Computed values

Formula & Symmetry & Theory & Remark & Result \\
\hline
Mg3V2O7(OH)2 & P-3m1 & r2SCAN+U & - & total spin moment 0.00 μB/formula unit \\
TiMn2Ga5 & I4/mmm & DFT-r2SCAN & - & total magnetic moment 5.90 μB/formula unit \\
Mg4Rh3P & Im-3m & DFT-r2SCAN & - & magnetic moment 0.00 μB per formula unit \\
Gd2Mg2Ni2Cd & Cmmm & DFT-r2SCAN & - & total spin moment 0.00 μB per formula unit \\
CoNi2TeO6 & R3 & DFT-PBE & other calculations of this phase find no net moment & total magnetic moment 3.00 μB/formula unit \\
Li2NiMn3O8 & R-3m & r2SCAN+U & - & total magnetic moment 7.0 μB/formula unit \\
TiAg3 & P63/mmc & LAK & other calculations of this phase find no net moment & total spin moment 1.67 μB per formula unit \\
MnTi3O6 & C2/c & r2SCAN+U & - & net magnetic moment 0.00 μB/formula unit \\
K4Mn7As6 & P-4m2 & DFT-r2SCAN & - & magnetic moment 5.00 μB/formula unit \\
Ra2GdBiO6 & P4/mmm & DFT-r2SCAN & the magnetic order is undecided & total magnetic moment 6.69 μB per formula unit \\
Mn4N3 & P4/mmm & DFT-r2SCAN & - & total magnetic moment 0.55 μB per formula unit \\
potassium hexabromostannate (K2SnBr6) & P21/c & DFT-r2SCAN & - & magnetic moment 0.00 μB per formula unit \\
TaFe7Co24 & Pm-3m & DFT-r2SCAN & - & total magnetic moment 60.73 μB/formula unit \\
NaLuO2 & R-3m & DFT-PBEsol & - & magnetic moment 0.00 μB per formula unit \\
ZnInAsTe & R3m & DFT-r2SCAN & - & total spin moment 0.00 μB per formula unit \\
matlockite-type strontium fluorochloride & - & r2SCAN0 & - & total magnetic moment 0.00 μB per formula unit \\
Ti3Pt7Cu4 & Cmmm & DFT-r2SCAN & - & magnetic moment per formula unit 0.00 μB \\
MnPtTe2 & P-3m1 & DFT (LDA) & - & net moment m per formula unit 0.00 μ_B \\
Sc4Ni2RhGa & R-3m & DFT-r2SCAN & - & net moment per formula unit 0.00 μB \\
orthorhombic cobalt orthovanadate & - & DFT-r2SCAN & - & magnetic moment per formula unit 0.00 μB \\
Hf6BC5 & C2/m & DFT-r2SCAN & - & net moment 0.00 μB/formula unit \\
VPt4S3Se7 & Cm & HSE06+D3(BJ) & another spin order may be lower & net moment per formula unit 1.85 μB \\
TaCrC & P4/mmm & DFT-r2SCAN & - & total spin moment 0.00 μB per formula unit \\
BaInSe2Cl & Pmc21 & r2SCAN+rVV10 & - & net moment m per formula unit 0.00 μ_B \\